Task: estimate the rSCAN result for InCaGeH in P3m1, No. 156.
Answer: formation energy per atom -0.40 eV/atom

Q: What does PET-OMat-S (machine-learned potential) give for AgAu₄La in F4̄3m, No. 216?
A: The formation energy per atom is -0.48 eV/atom.

Q: What does r²SCAN give for Cs2LiTlF6 in Fm-3m?
A: The formation energy per atom is -2.68 eV/atom.

Q: What does r²SCAN give for ordered Y₃CSe₀.₅S₁.₅ in C2/m, No. 12?
A: The formation energy per atom is -1.76 eV/atom.